In₅AlN₄Sb₂ (space group P3m1) by DFT-PBEsol => cell volume V (12 atoms) 225.7 Å³
sodium metaphosphate (space group P-1) by DFT (r2SCAN) => unit-cell volume (30 atoms) 377.4 Å³
OsBeSi (space group I4mm) by DFT (r2SCAN) => volume of the unit cell 67.74 Å³, number of formula units Z 2, volume per atom 11.29 Å³
Nb₂Ni (space group I4/mcm) by DFT-PBEsol => volume of the unit cell (12 atoms) 182.9 Å³